According to HSE, MgLaNi₂As₂ (P-3m1) has a unit-cell volume of 103.0 Å³ and a number of atoms in the cell of 6.